Simulation summary

- YSc2As3 [No. 164]: r2SCAN meta-GGA cell volume 131.3 Å³, number of formula units Z 1
- RbK2PdF5 [No. 62]: r2SCAN+rVV10 unit cell volume 677.9 Å³, number of formula units Z 4
- Fe [Fm-3m]: DFT (PBEsol) (remark: doubtful) unit cell volume 39.40 Å³, number of atoms in the cell 4, volume per atom 9.850 Å³
- Cr3SnP [No. 113]: DFT (PBEsol) (remark: doubtful) cell volume (Z = 2) 146.3 Å³, volume per atom 14.63 Å³
- ordered Nb0.5Ta0.5 [No. 65]: r2SCAN+D3(BJ) unit-cell volume (4 atoms) 71.02 Å³
- CaZrBi2 [No. 166]: r2SCAN meta-GGA cell volume (hexagonal axes, Z = 3) 360.3 Å³
- SrLaNO [No. 160]: MACE-MPA-0+D3(BJ) (machine-learned potential) unit cell volume (hexagonal axes) 213.7 Å³, number of formula units Z 3
- Li2H8AsPC2O6 [No. 4]: HSE06+D3 conventional cell volume (40 atoms) 401.3 Å³
- Hf2ZrSe4S2 [No. 8]: r2SCAN meta-GGA unit-cell volume (Z = 2) 449.3 Å³
- ordered W0.625Mo0.375 [No. 123]: r2SCAN meta-GGA unit-cell volume 126.4 Å³, number of atoms in the cell 8
- PdTe2Se2 [No. 12]: r2SCAN+rVV10 volume of the conventional unit cell 272.0 Å³, number of atoms in the cell 10
- PbBrI [Pnma]: r2SCAN meta-GGA unit cell volume (12 atoms) 431.6 Å³, volume per atom 35.96 Å³